First-principles data

At the r²SCAN level, Li7CN2 (space group No. 123) shows a net magnetic moment of 0.00 μB per atom.
At the r²SCAN level, Ti4VIr3 (space group No. 47) shows a net magnetic moment of 0.05 μB per atom.
At the r²SCAN level, ScMn2 (space group No. 227) shows a net magnetic moment of 0.00 μB per atom.
According to HSE06, SrCu10MnSb4S13 (space group Fmm2) has a net magnetic moment of 0.17 μB per atom.
According to r²SCAN, SrMg2CrH8 (space group No. 164) has a net magnetic moment of 0.17 μB per atom.
According to PBEsol, Sc3Ti3FeBiSb (space group P-6) has a net magnetic moment of 0.24 μB per atom.
At the HSE06+D3 level, NaCl-type YbP shows a net magnetic moment of 0.50 μB per atom.
At the r²SCAN level, BaRuSi (space group No. 129) shows a net magnetic moment of 0.00 μB per atom.
According to r²SCAN, FeSn2Ge (space group Cmcm) (remark: the magnetic order is undecided) has a net magnetic moment of 0.64 μB per atom.
According to r²SCAN+rVV10, Bi4CuRh4SnIr3Te3Se8 (space group R3) has a net magnetic moment of 0.00 μB per atom.
At the r²SCAN level, MgPd2 (space group No. 227) shows a net magnetic moment of 0.00 μB per atom.
According to r²SCAN+D4, HgSb4Te7 (space group P-3m1) has a net magnetic moment of 0.00 μB per atom.
At the r²SCAN level, TiTaRe2 (space group Fm-3m) shows a net magnetic moment of 0.00 μB per atom.
At the B3LYP level, vaesite (NiS2) (remark: in its own antiferromagnetic order) shows a net magnetic moment of 0.00 μB per atom.
At the r²SCAN level, CaCu3O4 (space group Pm-3n) shows a net magnetic moment of 0.00 μB per atom.
According to r²SCAN, the (110) surface plane of Ti5CrRh4 (space group No. 123) (6.3 Å film) has a net magnetic moment of 0.29 μB per atom.
According to r²SCAN+U, rhombohedral CoZrF6 has a net magnetic moment of 0.00 μB per atom.
At the r²SCAN+rVV10 level, HfTa2Se4 (space group No. 58) shows a net magnetic moment of 0.00 μB per atom.
According to r²SCAN, YVS3 (space group Pnma) has a net magnetic moment of 0.40 μB per atom.
At the r²SCAN+U level, Y3Fe4GaO12 (space group I-42d) shows a net magnetic moment of 0.00 μB per atom.
At the rev-vdW-DF2 level, Zn3SbBr3 (space group No. 6) shows a net magnetic moment of 0.00 μB per atom.
At the HSE06 level, EuCu (space group P63/mmc) shows a net magnetic moment of 3.62 μB per atom.
According to r²SCAN, Mn2TiAl (space group No. 225) has a net magnetic moment of 0.82 μB per atom.
At the r²SCAN+U level, Ba2LuNpO6 (space group No. 225) shows a net magnetic moment of 0.00 μB per atom.